First-principles data

- Ca3Nb2O8 in I4_1/a: r2SCAN unit cell volume (104 atoms) 1369 Å³
- chalcopyrite zinc tin arsenide: PBEsol conventional cell volume 400.2 Å³, number of atoms in the cell 16
- HfCr47C48 in P-62m: r2SCAN volume of the conventional unit cell 794.9 Å³, number of formula units Z 1
- La2Ni4CuSi3 in P-4m2: PBEsol unit cell volume 157.1 Å³, number of atoms in the cell 10